Computed values

Mg1 N3 Ta2 (P63/mcm, #193) / HSE06 hybrid DFT / theoretical band gap 0.16 eV
Ir2 Sr1 Ta2 (I4/mmm, #139) / r2SCAN meta-GGA / 450 nm reflectance 44 % / 550 nm reflectance 41 % / 633 nm reflectance 42 % / 650 nm reflectance 42 %
Ni6 Y1 Zn6 (Immm, #71) / r2SCAN meta-GGA / unscreened free-electron (Drude) plasma energy 3.96 eV / minimum unscreened plasma energy over polarizations 2.82 eV / energy of the lowest plasmon mode 13.79 eV / plasmonic figure of merit −ε′/ε″ at 633 nm 0.56 / αs (opaque sample) 33 % / visible transmittance T_vis at a film thickness of 10 nm 28 %
Ba1 S2 Te1 (Imm2, #44) / r2SCAN and r2SCAN+rVV10 / optical dielectric constant 5.73 / ionic permittivity 3.28 / refractive index n 2.39 / birefringence magnitude 0.300 / normal-incidence reflectivity from ε∞ 0.169 / electronic part of the polarisability (αel) 17.8 Å³ per formula unit
As1 Co1 O6 Pt1 (P-31c, #163) / r2SCAN+U / 3d-projected electron count per Co site in the occupied bands 7.1 / band center ε_3d − EF of occupied Co states -3.09 eV / 5d-projected electron count per Pt site in the occupied bands 7.5 / band center ε_5d − EF of occupied Pt states -4.21 eV / 4s-projected electron count per As site in the occupied bands 0.7 / band center ε_4s − EF of occupied As states -9.88 eV
BaSnN2 (I-42d) / PBEsol+D3(BJ) / volume 17.6 Å3/atom
Al2 Ca3 O6 (I4/mmm, #139) / r2SCAN+rVV10 / net magnetic moment μ 0.00 μ_B/atom
VMoZn4 (F-43m) / r2SCAN meta-GGA / Fermi-level DOS projected onto V 3d orbitals (per eV per V atom) 0.62 / Fermi-level DOS projected onto Mo 4d orbitals (per eV per Mo atom) 0.65 / Fermi-level DOS projected onto Zn 3d orbitals (per eV per Zn atom) 0.014
C6H5FN2O4 (Pc, #7) / r2SCAN+rVV10 / E_hull 210 meV per atom / E_coh per atom 5.05 eV/atom / crystal density 1.62 g/cm³
γ-WO3, n-type carriers / r2SCAN with spin–orbit coupling / highest power factor normalised by the relaxation time at 300 K 13 ×10¹⁰ W/(m K² s) / highest power factor normalised by the relaxation time at 600 K 28 ×10¹⁰ W/(m K² s) / highest power factor normalised by the relaxation time at 900 K 43 ×10¹⁰ W/(m K² s)
ZrO(SO4) (Pnma) / r2SCAN meta-GGA / me* (DOS) 2.5 m₀ / effective density of states at the conduction band edge at 300 K 1e+20 cm^-3 / ΔE to next CB 0.00 eV / mh 1.9 m₀ / mh* (DOS) 7.9 m₀ / valence-band effective DOS at 300 K 5.5e+20 cm^-3
Ca2 F1 N1 (Fd-3m, #227) / r2SCAN meta-GGA / thermal expansion contribution to the band gap temperature coefficient at 300 K -0.16 meV/K / band gap shift due to zero-point lattice expansion -25 meV / band gap shift at 300 K due to zero-point and thermal lattice expansion -54 meV